Ca2MnSbO6 (No. 14) by r²SCAN => unit-cell volume (20 atoms) 232.8 Å³, volume per atom 11.64 Å³
Sr5Ge3 (No. 140) by r²SCAN => unit cell volume (Z = 4) 1052 Å³
Sr4Co4O11 (No. 166) by r2SCAN+U => unit cell volume (hexagonal axes, Z = 3) 727.3 Å³
Co2HfGa (No. 123) by HSE06 => unit cell volume (4 atoms) 53.53 Å³, volume per atom 13.38 Å³
YNiP (No. 194) by PET-OMat-S (machine-learned potential) => cell volume V 101.3 Å³, number of formula units Z 2
ZrGa3 (No. 139) by PET-MAD-S 1.6 (machine-learned potential) => conventional cell volume (8 atoms) 137.3 Å³
CuAl (No. 221) by LDA => unit-cell volume 25.17 Å³, number of atoms in the cell 2
Cs2TaI6 (No. 225) by r²SCAN => volume of the unit cell 1583 Å³, number of atoms in the cell 36, volume per atom 43.97 Å³
Na5NiO2S (No. 123) by r²SCAN => cell volume V (9 atoms) 165.2 Å³
LaAu (No. 62) by LAK => volume of the unit cell (8 atoms) 236.1 Å³
GeTa2O7 (P2/c) by r2SCAN+rVV10 => unit cell volume (20 atoms) 246.8 Å³
Sc2Ni2In (P4/mbm) by PET-OMat-S (machine-learned potential) => cell volume 171.8 Å³, number of formula units Z 2
Ti2MnRu3 (P4/mmm) by PET-OMat-S (machine-learned potential) => cell volume V 85.65 Å³, number of formula units Z 1
cubic PbTiO3 (Pm-3m) by PBE => cell volume (Z = 1) 62.51 Å³, volume per atom 12.50 Å³
FeCoPdNi (No. 47) by WC => volume of the unit cell 47.40 Å³, number of formula units Z 1
Ti5VC3 (No. 12) by r²SCAN => conventional cell volume (36 atoms) 460.4 Å³, volume per atom 12.79 Å³
Hf2GaN (R3m) by PBEsol => cell volume (hexagonal axes, Z = 3) 182.0 Å³, volume per atom 15.17 Å³
Na2Ca2F7 (P-4m2) by r²SCAN => volume of the conventional unit cell 150.3 Å³, number of atoms in the cell 11
LiCrSi2O6 (No. 15) by r²SCAN => unit cell volume 407.6 Å³, number of atoms in the cell 40
Ta2NbSi3C6 (No. 156) by r²SCAN => cell volume V (12 atoms) 147.2 Å³
ordered WSe0.5Te1.5 (No. 156) by PBE+D3(BJ) => unit cell volume (6 atoms) 138.5 Å³
LuRbO2 (R-3m) by TM => volume of the unit cell (hexagonal axes, 12 atoms) 223.8 Å³
HfNbN2 (No. 123) by PBE => cell volume V (Z = 1) 45.38 Å³, volume per atom 11.35 Å³
gallium(II) sulfide (No. 166) by r2SCAN+rVV10 => unit-cell volume (hexagonal axes, 12 atoms) 259.0 Å³, volume per atom 21.58 Å³